formula, space group, functional, remark, result
CoNb2O6, C2/m, PW91+U, other calculations of this phase find no net moment, magnetic moment 3.00 μB/formula unit
LiFeP2O7, No. 4, DFT (PBEsol), other calculations of this phase find no net moment, net magnetic moment 5.00 μB/formula unit
SiCH5Cl, No. 36, r2SCAN+D4, -, total spin moment per formula unit 0.00 μB
ZrMnNiAl5, No. 107, r2SCAN meta-GGA, -, total spin moment 3.18 μB per formula unit
Mn3Co2IrGe6, No. 65, DFT (PBEsol), another spin order may be lower, magnetic moment 5.28 μB per formula unit
orthorhombic RbBF4, No. 62, HSE06 hybrid DFT, -, total spin moment 0.00 μB/formula unit
SrPbFeTaO6, No. 216, vdW-DF, not the ground state, magnetic moment 4.98 μB per formula unit
Lu2CI2, No. 166, r2SCAN+rVV10, -, total magnetic moment 0.00 μB per formula unit
Sc3GeTe2, Fddd, r2SCAN+rVV10, -, net moment per formula unit 0.00 μB
Rb2BaW2O8, No. 166, r2SCAN meta-GGA, -, total spin moment 0.00 μB/formula unit
TiFe4S4, I4/m, HSE06 hybrid DFT, doubtful; another spin order may be lower, total magnetic moment 12.40 μB per formula unit
Ag2GaAlS4, No. 82, HSE06 hybrid DFT, -, magnetic moment 0.00 μB per formula unit
YRuO3, No. 62, r2SCAN meta-GGA, -, magnetic moment 0.00 μB per formula unit
La2VTe5, No. 6, r2SCAN+rVV10, -, total moment μ_tot 0.02 μB per formula unit
BaHgO2, R-3m, r2SCAN meta-GGA, -, total spin moment per formula unit 0.00 μB
Ca15PdS16, No. 229, r2SCAN meta-GGA, -, total magnetic moment per formula unit 0.00 μB
WSi3, No. 63, r2SCAN meta-GGA, -, magnetic moment 0.00 μB/formula unit
TiZr2V, No. 216, AM05, another spin order may be lower, net moment per formula unit 1.47 μB
Ca2FeN2, No. 12, SOGGA, not the ground state, magnetic moment 1.97 μB/formula unit
Ti2FeIr2PdAl2, No. 115, WC, another spin order may be lower, net magnetic moment 0.55 μB per formula unit
Fe11Co3Pd2, No. 221, r2SCAN meta-GGA, -, net magnetic moment 38.03 μB/formula unit
Pr3Si2, P4/mbm, r2SCAN meta-GGA, 4f moments left out, magnetic moment 0.8 μB per formula unit
SrEu2As4, No. 43, PBE+U, another spin order may be lower, magnetic moment 14.0 μB/formula unit
Fe3Ag3Sb2, P4mm, r2SCAN meta-GGA, another spin order may be lower, magnetic moment 7.82 μB/formula unit
BaCo6As2, No. 123, BLYP, another spin order may be lower, magnetic moment 9.45 μB/formula unit
Ni2Cu3Ag3Al2, No. 6, DFT-LDA, -, net moment 0.01 μB/formula unit
La3SiO, No. 221, r2SCAN meta-GGA, -, total magnetic moment 0.00 μB/formula unit
Mg16Co15Ge16As, No. 121, r2SCAN meta-GGA, -, magnetic moment 0.00 μB/formula unit
Ba8Mg2Au, No. 12, r2SCAN meta-GGA, -, total spin moment per formula unit 1.60 μB
La3TaN4, No. 12, DFT (PBEsol), -, magnetic moment per formula unit 0.00 μB
LaOBr, P4/nmm, HSE06 hybrid DFT, -, total magnetization per formula unit 0.00 μB
Ti2SnO6, No. 15, r2SCAN meta-GGA, -, magnetic moment 0.00 μB/formula unit